formula, symmetry, case, functional, result
La2Fe12P7, Pm, -, r2SCAN, net magnetic moment 0.0 μB/atom
MgZrIrGa, F-43m, -, r2SCAN, lowest optical phonon at the zone centre (negative if imaginary) 136.0 cm⁻¹; mean lattice thermal conductivity at 300 K 6.422 W/(m K); mean lattice thermal conductivity at 300 K with a single isotope of each element 6.509 W/(m K)
SrSb, P-62m, -, HSE06, calculated band gap 0.3 eV
Y₃MgZn₄, R-3m, "(10-11) slab, terminated by half a layer of Mg over Zn", r2SCAN, outer atoms move out from slab middle (Mg) -0.32 Å